La2FePdO6 (C2/m) by HSE06 -> calculated VBM–CBM gap 1.57 eV
α-quartz silica, Hf substitutional on Si paired with an O vacancy by r2SCAN (remark: Hf_Si–v_O(+2) may not be converged) -> metastable double donor level (+2/+1) above E_v 3.01 eV
Mo(110)–Pd2Si(11−21) (Fe2P structure) interface by r2SCAN+rVV10 -> work of separation 3.97 J/m2, interfacial work of adhesion (bounded above by 2γ of the metal) 3.97 J/m2, angle of contact 80 deg, interfacial spacing d 1.96 Å
Li2Cd2PSb (R3m, No. 160) by TM -> formation energy from the elements -0.34 eV per atom
amorphous 60Al2O3-30.5La2O3-9.5SiO2 (mol%) by r2SCAN+rVV10 (remark: a learned potential made the glass) -> gravimetric density 4.343 g/cc, modulus of elasticity in tension 108.066 GPa, average cation coordination number 5.271, average bond length 2.115 Å, formation energy per atom -3.408 eV per atom
KBr (potassium bromide) (Pm-3m, No. 221) by r2SCAN+rVV10 -> E above hull 33 meV atom⁻¹, crystal binding energy relative to isolated atoms 3.15 eV per atom, volumetric mass density 3.25 g/cc [experiment: KBr (Fm-3m): cohesive energy 3.05 eV per atom; KBr (rocksalt, Fm-3m): density 2.75 g/cm³]
tetragonal HgCdTe2(100) [zincblende (110)]/chalcopyrite ZnSnSb2(110) stack, fit 2 by r2SCAN+rVV10 (remark: not checked against measurements) -> valence band step from the substrate to the film -0.52 eV, conduction band step from the substrate to the film -0.53 eV
Sr4PbPt4O11 (P-1, No. 2) by r2SCAN + SOC -> r2SCAN band gap with spin-orbit coupling 0.68 eV
KPaPd2Sb2 (P-3m1, No. 164) by r2SCAN+rVV10 -> Pd quadrupolar coupling constant C_Q (absolute value) 162 MHz, maximum palladium nuclear quadrupole resonance (NQR) frequency 48.5 MHz, main component V_zz of the EFG tensor at Sb -9.38 ×10²¹ V/m², asymmetry parameter η of the Sb EFG tensor 0.00, Sb quadrupolar coupling constant C_Q (absolute value) 123 MHz, maximum antimony nuclear quadrupole resonance (NQR) frequency 37.0 MHz
ZnScRhO4 (Imma, No. 74) by r2SCAN -> n(O 2p) per atom summed over filled states 5.0, O 2p-band center vs. VBM (occupied states) -4.31 eV
kieserite-type MgSeO4·H2O (C2/c) by r2SCAN -> vibrational frequency with the highest IR intensity 3281 1/cm, highest infrared intensity among the vibrational modes 2676 km/mol, infrared intensity sum 6859 km/mol, highest polar LO phonon frequency 3360 1/cm
rock-salt SnTe (Fm-3m) by PBE -> formation energy from the elements -0.29 eV per atom [experiment: formation enthalpy -61.2 kJ/mol (NaCl structure (B1), 298 K)]